r2SCAN meta-GGA run on Zr4NiZn3 (P4/mmm) finished: Zr 4d PDOS at E_F (states/eV/Zr atom) = 0.60, Ni 3d PDOS at E_F (states/eV/Ni atom) = 0.60, Zn 3d PDOS at E_F (states/eV/Zn atom) = 0.006
r2SCAN meta-GGA run on V2Ni9Pt (P4/mmm) finished: V 3d PDOS at E_F (states/eV/V atom) = 0.60, Ni 3d PDOS at E_F (states/eV/Ni atom) = 0.36, Pt 5d PDOS at E_F (states/eV/Pt atom) = 0.63
r2SCAN meta-GGA run on Eu2Sc2Ge2O (I4/mmm) finished: Eu 5d PDOS at E_F (states/eV/Eu atom) = 0.073, Eu 4f PDOS at E_F (states/eV/Eu atom) = 0.24, Sc 3d PDOS at E_F (states/eV/Sc atom) = 0.12, Ge 4s PDOS at E_F (states/eV/Ge atom) = 0.005, Ge 4p PDOS at E_F (states/eV/Ge atom) = 0.13, O 2p PDOS at E_F (states/eV/O atom) = 0.019
r²SCAN+rVV10 run on BaCaN (P3m1) finished: Ba 5d PDOS at E_F (states/eV/Ba atom) = 0.36, Ca 3d PDOS at E_F (states/eV/Ca atom) = 0.19, N 2p PDOS at E_F (states/eV/N atom) = 0.097
r2SCAN meta-GGA run on Y4CoZn (C2/c) finished: Y 4d PDOS at E_F (states/eV/Y atom) = 0.77, Co 3d PDOS at E_F (states/eV/Co atom) = 0.38, Zn 3d PDOS at E_F (states/eV/Zn atom) = 0.011
r2SCAN meta-GGA run on TaIrAl (I4mm) finished: Ta 5d PDOS at E_F (states/eV/Ta atom) = 1.00, Ir 5d PDOS at E_F (states/eV/Ir atom) = 0.38, Al 3p PDOS at E_F (states/eV/Al atom) = 0.15
r2SCAN meta-GGA run on TaV3Mo8 (Cmmm) finished: Ta 5d PDOS at E_F (states/eV/Ta atom) = 0.36, V 3d PDOS at E_F (states/eV/V atom) = 0.74, Mo 4d PDOS at E_F (states/eV/Mo atom) = 0.39
r2SCAN meta-GGA run on ZrTi4Mn5 (P4/mmm) finished: Zr 4d PDOS at E_F (states/eV/Zr atom) = 0.77, Ti 3d PDOS at E_F (states/eV/Ti atom) = 0.70, Mn 3d PDOS at E_F (states/eV/Mn atom) = 0.77
r2SCAN meta-GGA run on Ni3Rh3Zn (R-3) finished: Ni 3d PDOS at E_F (states/eV/Ni atom) = 0.84, Rh 4d PDOS at E_F (states/eV/Rh atom) = 1.02, Zn 3d PDOS at E_F (states/eV/Zn atom) = 0.019
r2SCAN meta-GGA run on ZnPtSbO6 (P-31c) finished: Zn 3d PDOS at E_F (states/eV/Zn atom) = 0.037, Pt 5d PDOS at E_F (states/eV/Pt atom) = 0.85, Sb 5s PDOS at E_F (states/eV/Sb atom) = 0.010, Sb 5p PDOS at E_F (states/eV/Sb atom) = 0.024, O 2p PDOS at E_F (states/eV/O atom) = 0.35
r2SCAN meta-GGA run on Zr2CSb (P63/mmc) finished: Zr 4d PDOS at E_F (states/eV/Zr atom) = 0.60, C 2p PDOS at E_F (states/eV/C atom) = 0.099, Sb 5s PDOS at E_F (states/eV/Sb atom) = 0.024, Sb 5p PDOS at E_F (states/eV/Sb atom) = 0.59
r²SCAN+rVV10 run on Eu2PI (R-3m) finished: Eu 5d PDOS at E_F (states/eV/Eu atom) = 0.052, Eu 4f PDOS at E_F (states/eV/Eu atom) = 0.73, P 3p PDOS at E_F (states/eV/P atom) = 0.043, I 5p PDOS at E_F (states/eV/I atom) = 0.016
r2SCAN meta-GGA run on Sr3Pt3Si (C2/m) finished: Sr 4d PDOS at E_F (states/eV/Sr atom) = 0.31, Pt 5d PDOS at E_F (states/eV/Pt atom) = 0.16, Si 3p PDOS at E_F (states/eV/Si atom) = 0.44
r2SCAN meta-GGA run on BiIn2TeO8 (Cmmm) finished: O 2p PDOS at E_F (states/eV/O atom) = 0.11
r2SCAN meta-GGA run on Y6Fe2Pd (Immm) finished: Y 4d PDOS at E_F (states/eV/Y atom) = 0.81, Fe 3d PDOS at E_F (states/eV/Fe atom) = 0.55, Pd 4d PDOS at E_F (states/eV/Pd atom) = 0.15
r2SCAN meta-GGA run on Er3Cu4Si4 (Immm) finished: Er 5d PDOS at E_F (states/eV/Er atom) = 0.33, Cu 3d PDOS at E_F (states/eV/Cu atom) = 0.084, Si 3p PDOS at E_F (states/eV/Si atom) = 0.16
r2SCAN meta-GGA run on YNbGe (I4/mmm) finished: Y 4d PDOS at E_F (states/eV/Y atom) = 0.49, Nb 4d PDOS at E_F (states/eV/Nb atom) = 0.80, Ge 4s PDOS at E_F (states/eV/Ge atom) = 0.008, Ge 4p PDOS at E_F (states/eV/Ge atom) = 0.26
r2SCAN meta-GGA run on Pd3Sn2P (Cmc21) finished: Pd 4d PDOS at E_F (states/eV/Pd atom) = 0.20, Sn 5s PDOS at E_F (states/eV/Sn atom) = 0.097, Sn 5p PDOS at E_F (states/eV/Sn atom) = 0.27, P 3p PDOS at E_F (states/eV/P atom) = 0.33
r2SCAN meta-GGA run on VMnRh4Ga2 (P4/mmm) finished: V 3d PDOS at E_F (states/eV/V atom) = 1.45, Mn 3d PDOS at E_F (states/eV/Mn atom) = 0.093, Rh 4d PDOS at E_F (states/eV/Rh atom) = 0.26, Ga 4s PDOS at E_F (states/eV/Ga atom) = 0.013, Ga 4p PDOS at E_F (states/eV/Ga atom) = 0.086
r2SCAN meta-GGA run on Sc8RuIr2 (C2/m) finished: Sc 3d PDOS at E_F (states/eV/Sc atom) = 1.05, Ru 4d PDOS at E_F (states/eV/Ru atom) = 0.20, Ir 5d PDOS at E_F (states/eV/Ir atom) = 0.30
r2SCAN meta-GGA run on BaMg2ZnIn (I4mm) finished: Ba 5d PDOS at E_F (states/eV/Ba atom) = 1.04, Zn 3d PDOS at E_F (states/eV/Zn atom) = 0.006, In 5s PDOS at E_F (states/eV/In atom) = 0.043, In 5p PDOS at E_F (states/eV/In atom) = 0.93
r2SCAN meta-GGA run on TaNbPt14 (P4/mmm) finished: Ta 5d PDOS at E_F (states/eV/Ta atom) = 0.30, Nb 4d PDOS at E_F (states/eV/Nb atom) = 0.38, Pt 5d PDOS at E_F (states/eV/Pt atom) = 0.78